Calculated properties

| crystal | space group | system | functional | remark | result |
|---|---|---|---|---|---|
| SrZrP$_{2}$ | R$\bar{3}$m | - | DFT (r2SCAN) | - | elastic constant C$_{11}$ 149 GPa; elastic constant C$_{12}$ 39.1 GPa; elastic constant C$_{13}$ 51.3 GPa; elastic constant C$_{33}$ 150 GPa; elastic constant C$_{44}$ 67.3 GPa; elastic constant C$_{14}$ 21.7 GPa |
| nickel metavanadate (NiV$_{2}$O$_{6}$) | C2/c | - | r²SCAN+U | - | square root of the a-axis mean-square displacement of Ni at 298 K 0.079 Å; b-axis RMS displacement of Ni at 298 K 0.087 Å; u$_{rms}$,∥c(Ni, 298 K) 0.088 Å; square root of the a-axis mean-square displacement of V at 298 K 0.083 Å; b-axis RMS displacement of V at 298 K 0.104 Å; u$_{rms}$,∥c(V, 298 K) 0.079 Å |
| C$_{7}$H$_{14}$ClNO$_{6}$ | P$\bar{1}$ | - | r²SCAN+rVV10 | - | elastic constant C$_{45}$ 1.0 GPa; elastic constant C$_{46}$ -1.3 GPa; elastic constant C$_{56}$ 0.2 GPa |
| Sr$_{2}$OBr$_{2}$ | Ibam | - | r²SCAN+D3(BJ) | - | direction-averaged optical dielectric constant 3.196; zero-frequency electronic refractive index (directional average) 1.788 |
| HfTiVS$_{6}$ | P312 | - | vdW-DF-C09 | - | net spin moment 0.1 μB/atom |
| K4TiO4 | P-1 | - | r²SCAN shifted to the HSE06 gap | - | zero-frequency electronic refractive index 1.67; electronic contribution to the dielectric constant 2.80; real refractive index (589 nm) 1.70; static electronic birefringence 0.020; Δn at 589 nm 0.021; Abbe number 36 |
| LaAu$_{5}$Ga$_{3}$ | Cmcm | - | DFT (r2SCAN) | - | mean La Bader volume 23.7 Å³; mean Au Bader volume 23.3 Å³; mean Ga Bader volume 14.0 Å³ |
| I-42d MgGeAs2(100) on Fd-3m Si(110), fit 3 | - | - | r²SCAN+rVV10 | - | work of separation 1.77 J/m²; minimum distance across the interface d$_{min}$ 2.33 Å; interface dipole -1.04 eV |
| InB$_{5}$O$_{8}$(OH)$_{2}$ | C2 | - | DFT (r2SCAN) | signs depend on the cell's orientation | piezo coefficient d14 -0.3 pC/N; piezo coefficient d16 -1.4 pC/N; piezo coefficient d21 -0.7 pC/N; piezo coefficient d22 -2.8 pC/N; piezo coefficient d23 0.2 pC/N; piezo coefficient d25 -2.0 pC/N |
| As2Se3 | P-3m1 | +1.6% biaxial strain in the (0001) plane | HSE06+D3 | - | lowest zone-center optical phonon frequency (negative if imaginary) -50.06 cm^-1 |
| MgGa$_{2}$SiAs$_{4}$ | I$\bar{4}$2m | H interstitial, in the growth regime where the defect forms most readily | r²SCAN with HSE06 band edges | - | E$_{form}$ (E$_{F}$ at midgap) 1.83 eV |
| HfCrAl5 | P4/mmm | - | r²SCAN+SOC | - | orbital contribution to the Hf magnetic moment with spins oriented along the c axis -0.005 μ_B |